Simulation summary

DFT (PBEsol) predicts that KLiNaNiO₂ (I-4m2, no. 119) (remark: another spin order may be lower) has a total spin moment of 1.00 μB per formula unit.
DFT (r2SCAN) gives L10-ordered FePt a magnetic moment of 3.55 μB/formula unit.
r2SCAN+U gives CrF₃OV (P1, no. 1) a magnetic moment of 6.0 μB/formula unit.
r2SCAN+rVV10 predicts that Sc₂Te₄V (Cm, no. 8) has a total spin moment per formula unit of 0.00 μB.